Simulation summary

| crystal | theory | remark | result |
|---|---|---|---|
| orthorhombic calcium titanate (001)/tetragonal AlInP$_2$(100) [zincblende (110)] | r2SCAN+rVV10 | - | work of separation W$_{sep}$ 1.74 J m-2; minimum interfacial distance 1.81 Å; interface dipole -2.46 eV |
| cubic gallium nitride (110)/orthorhombic yttrium fluoride (010) | r2SCAN+rVV10 | - | work of separation W$_{sep}$ 1.22 J m-2; minimum interfacial distance 1.94 Å; interface dipole 0.41 eV |
| cubic indium oxide (100)/monoclinic lutetium niobate (010) | r2SCAN+rVV10 | - | work of separation W$_{sep}$ 1.34 J m-2; minimum interfacial distance 2.18 Å; interface dipole 0.29 eV |
| I4/mmm Bi2O2Se(101) on C2/c LuNbO4(010) | r2SCAN+rVV10 | - | work of separation W$_{sep}$ 0.30 J m-2; minimum interfacial distance 2.87 Å; interface dipole -0.12 eV |
| hexagonal cobalt(0001)/fluorite-type mercuric fluoride (111) | r2SCAN+rVV10 | this method failed a lab check: work of separation | work of separation W$_{sep}$ 2.36 J m-2 |
| hexagonal magnesium(0001)/marcasite-type nickel diantimonide (110) | r2SCAN+rVV10 | - | work of separation W$_{sep}$ 1.71 J m-2; minimum interfacial distance 2.64 Å; CPD -0.884 eV |
| orthorhombic Cs$_2$Se$_3$(010)/rhombohedral copper aluminum oxide (01$\bar{1}$2) | r2SCAN+rVV10 | - | work of separation W$_{sep}$ 0.469 J m-2; minimum interfacial distance 2.69 Å; interface dipole -2.52 eV |
| MAX-phase Zr$_2$InN(0001)/cubic indium phosphide (110) | r2SCAN+rVV10 | this method failed a lab check: work of separation | work of separation W$_{sep}$ 2.98 J m-2 |
| F-43m InAs(110) on Fm-3m GeTe(110) | r2SCAN+rVV10 | - | work of separation W$_{sep}$ 0.76 J m-2; minimum interfacial distance 2.76 Å; interface dipole -0.16 eV |
| C2/m AlNbO4(001) on Pm-3m BaSnO3(100) | r2SCAN+rVV10 | - | work of separation W$_{sep}$ 1.17 J m-2; minimum interfacial distance 1.93 Å; interface dipole 0.661 eV |
| hexagonal gallium nitride (0001)A/monoclinic Ag$_2$SiS$_3$(10$\bar{1}$) | r2SCAN+rVV10 | - | work of separation W$_{sep}$ 0.85 J m-2; minimum interfacial distance 1.61 Å; interface dipole 0.09 eV |
| P42/mnm IrO2(110) on Pmn21 Cu2HgSiS4(110) | r2SCAN+rVV10 | this method failed a lab check: work of separation | work of separation W$_{sep}$ 0.96 J m-2 |
| cubic potassium chloride (100)/rhombohedral barium hexafluorosilicate (10$\bar{1}$0) | r2SCAN+rVV10 | - | work of separation W$_{sep}$ 0.222 J m-2; minimum interfacial distance 2.67 Å; interface dipole -0.289 eV |
| tetragonal V$_3$B$_2$(100)/tetragonal neodymium oxybromide (001) | r2SCAN+rVV10 | this method failed a lab check: work of separation | work of separation W$_{sep}$ 0.748 J m-2 |
| Fm-3m HoS(100) on Fm-3m TiC(100) | r2SCAN+rVV10 | - | work of separation W$_{sep}$ 1.50 J m-2; minimum interfacial distance 2.43 Å; CPD -2.30 eV |
| cubic zinc aluminate (100)/rock-salt nickel oxide (100) | r2SCAN+rVV10 | - | work of separation W$_{sep}$ 1.69 J m-2; minimum interfacial distance 1.80 Å; interface dipole 1.15 eV |
| cubic LaMg$_2$(100)/orthorhombic AlGaN$_2$(010) [wurtzite (10-10)] | r2SCAN+rVV10 | this method failed a lab check: work of separation | work of separation W$_{sep}$ 2.22 J m-2 |
| cubic beryllium selenide (110)/tetragonal copper aluminum disulfide (110), fit 2 | r2SCAN+rVV10 | - | ideal work of separation 0.23 J m-2; minimum distance across the interface 2.13 Å; interface dipole -0.15 eV |
| hexagonal Pt$_2$B(0001)/monoclinic ScAl$_3$N$_4$(010) [wurtzite (11-20)], fit 2 | r2SCAN+rVV10 | this method failed a lab check: work of separation | work of separation W$_{sep}$ 2.24 J m-2 |
| Cmcm ScGe(111) on P63/mmc Mg(10-10) | r2SCAN+rVV10 | - | work of separation W$_{sep}$ 1.43 J m-2; minimum interfacial distance 2.64 Å; CPD 0.518 eV |
| hexagonal tungsten diselenide (0001)/rhombohedral strontium cyanamide (01$\bar{1}$2) | r2SCAN+rVV10 | - | work of separation W$_{sep}$ 0.33 J m-2; minimum interfacial distance 3.20 Å; interface dipole 0.21 eV |
| rutile ruthenium dioxide (100)/tetragonal zirconia(100) | r2SCAN+rVV10 | this method failed a lab check: work of separation | work of separation W$_{sep}$ 1.50 J m-2 |
| Fddd InOF(011) on R-3m SrZrN2(10-14) | r2SCAN+rVV10 | - | work of separation W$_{sep}$ 1.57 J m-2; minimum interfacial distance 2.17 Å; interface dipole 1.68 eV |
| P21/m HfSe3(10-1) on I-42d CuInSe2(101), fit 2 | r2SCAN+rVV10 | - | work of separation W$_{sep}$ 0.365 J m-2; minimum interfacial distance 2.41 Å; interface dipole 0.0171 eV |